Computed values

Cl4 Sb4 Se3 Te1 (space group P3m1) / LDA / unit cell volume (12 atoms) 325.0 Å³
rock-salt LiCl (space group Fm-3m) / LDA / volume of the conventional unit cell 123.7 Å³ / number of formula units Z 4
Co1 Cu1 (space group R-3m) / MACE-MPA-0 (machine-learned potential) / volume of the unit cell (hexagonal axes, 6 atoms) 68.69 Å³
AlIn5SbAs5 (space group Pm) / PBEsol / unit-cell volume (12 atoms) 339.4 Å³ / volume per atom 28.29 Å³
N6 Sr1 (space group Fddd) / r2SCAN / unit cell volume 834.6 Å³ / number of formula units Z 8 / volume per atom 14.90 Å³
In2Sc3Ga2As7 (space group I4mm) / r2SCAN / unit cell volume (Z = 2) 591.4 Å³
C3 Ge1 Si3 Sn1 (space group P3m1) / PET-OMat-S (machine-learned potential) / unit cell volume (Z = 1) 113.8 Å³
Ta2Ni3Rh (space group R-3m) / vdW-DF-C09 / unit cell volume (hexagonal axes) 237.4 Å³ / number of formula units Z 3
O24 Pb7 Sr1 Ti8 (space group Pm-3m) / HSE06 / cell volume 481.6 Å³ / number of atoms in the cell 40
S5 Te1 Zn6 (space group C2) / PBEsol / cell volume V 491.8 Å³ / number of atoms in the cell 24 / volume per atom 20.49 Å³
Au1 B2 Nb4 Sn1 (space group P-6m2) / r2SCAN / unit-cell volume (8 atoms) 127.5 Å³
Cl7 I1 P2 (space group P21) / r2SCAN+D4 / volume of the conventional unit cell (20 atoms) 601.0 Å³
orthorhombic LaInO3 (space group Pnma) / PBE / conventional cell volume 289.5 Å³ / number of formula units Z 4
Pb5Se3Te2 (space group C2/m) / r2SCAN / unit-cell volume 631.0 Å³ / number of formula units Z 2 / volume per atom 31.55 Å³
TlPbI2Br (space group P21/m) / PBEsol / volume of the unit cell 435.5 Å³ / number of formula units Z 2
K1 Ni1 O4 P1 (space group Pna21) / r2SCAN+U / unit cell volume 392.8 Å³ / number of formula units Z 4 / volume per atom 14.03 Å³
MgZn2-type ZrMn2 / BEEF-vdW / unit cell volume 178.1 Å³ / number of atoms in the cell 12
Ge2 Pb4 S1 Se4 Te1 (space group Amm2) / PBEsol / unit cell volume 650.7 Å³ / number of atoms in the cell 24
Br2 Cu1 Fe1 I2 (space group P1) / PBEsol / cell volume (Z = 1) 187.8 Å³ / volume per atom 31.30 Å³
HfSe2S3 (space group Cmcm) / r2SCAN+rVV10 / unit-cell volume (Z = 4) 553.4 Å³
Fe3Pd13 (space group Amm2) / r2SCAN / conventional cell volume 465.9 Å³ / number of atoms in the cell 32
C12H19NO2 (space group Cc) / r2SCAN+rVV10 / unit cell volume 988.7 Å³ / number of atoms in the cell 136
Rh1 Ru1 Sc1 Zr1 (space group P4mm) / MACE-MPA-0 (machine-learned potential) / cell volume (4 atoms) 68.97 Å³
Pb1 Se4 Sn3 (space group Pm-3m) / rev-vdW-DF2 / unit-cell volume 230.3 Å³ / number of formula units Z 1